Task: estimate the HSE result for SrPbZr3O8 [Cm].
Answer: cell volume (Z = 2) 405.8 Å³

Q: What does HISS give for In3BN4 [P-43m, cubic]?
A: The cell volume (Z = 1) is 97.08 Å³.

Task: estimate the LDA result for As2Sb2S3Te3 [Cm, monoclinic].
Answer: cell volume 504.8 Å³, number of formula units Z 2 and volume per atom 25.24 Å³

Q: What does r2SCAN+rVV10 give for K4CsI5 [Immm, orthorhombic]?
A: The cell volume (20 atoms) is 916.8 Å³.

Q: What does r2SCAN+rVV10 give for Cd2SeCl2 [P3m1, trigonal]?
A: The cell volume (Z = 1) is 129.9 Å³.

Q: What does HSE12s give for CrB [Cmcm]?
A: The cell volume is 63.70 Å³ and the number of atoms in the cell is 8.

Q: What does PET-OMAD-S (machine-learned potential) give for orthorhombic NiGe [Pnma, orthorhombic]?
A: The cell volume (8 atoms) is 104.8 Å³ and the volume per atom is 13.10 Å³.

Q: What does HSE give for Ga2B2N2SbAs [Cm, monoclinic]?
A: The cell volume is 220.5 Å³ and the number of formula units Z is 2.

Task: estimate the r²SCAN result for MnV8 [I4/mmm, tetragonal].
Answer: cell volume 232.7 Å³, number of atoms in the cell 18 and volume per atom 12.93 Å³

Q: What does r2SCAN+rVV10 give for TlAgS [Cmcm]?
A: The cell volume is 300.8 Å³ and the number of atoms in the cell is 12.

Task: estimate the GGA-PBE result for CaAu2O4 [I41/a].
Answer: cell volume (Z = 4) 377.2 Å³

Q: What does MACE-MPA-0 (machine-learned potential) give for GaLiAs2O7 [C2, monoclinic]?
A: The cell volume is 262.7 Å³, the number of atoms in the cell is 22 and the volume per atom is 11.94 Å³.

Task: estimate the GGA-PBE result for SnHgCdS4 [I-4, tetragonal].
Answer: cell volume 375.0 Å³ and number of atoms in the cell 14

Task: estimate the rSCAN result for Zn2Cd3MgTe6 [P3m1, trigonal].
Answer: cell volume 390.9 Å³ and number of formula units Z 1

Q: What does r²SCAN give for SrCaO2 [P4/mmm]?
A: The cell volume (4 atoms) is 62.32 Å³ and the volume per atom is 15.58 Å³.

Task: estimate the HSE12 result for PdAuSn6 [R-3].
Answer: cell volume (hexagonal axes) 590.8 Å³ and number of atoms in the cell 24

Q: What does GGA-PBE give for ThCs2Br6 [Fm-3m, cubic]?
A: The cell volume (Z = 4) is 1554 Å³ and the volume per atom is 43.16 Å³.

Q: What does GGA-PBEsol give for Sc6N5 [C2/m]?
A: The cell volume (22 atoms) is 270.2 Å³.

Q: What does PET-OMat-S (machine-learned potential) give for CuNa5As2 [C2/m, monoclinic]?
A: The cell volume is 369.7 Å³ and the number of atoms in the cell is 16.

Q: What does r2SCAN+U+rVV10 give for CrHBr4 [C2/c]?
A: The cell volume is 672.7 Å³ and the number of atoms in the cell is 24.

Q: What does GGA-PBEsol give for Cd2RbCsBr6 [Fm-3m, cubic]?
A: The cell volume is 1311 Å³, the number of formula units Z is 4 and the volume per atom is 32.77 Å³.

Task: estimate the r2SCAN+D4 result for B2 ScAg [Pm-3m].
Answer: cell volume 39.40 Å³ and number of formula units Z 1

Q: What does HSE give for Ni3IrTi4 [R-3m, rhombohedral]?
A: The cell volume (hexagonal axes, Z = 3) is 330.3 Å³ and the volume per atom is 13.76 Å³.

Q: What does r2SCAN+U give for Cu2VO7P [Cm, monoclinic]?
A: The cell volume (Z = 2) is 262.7 Å³.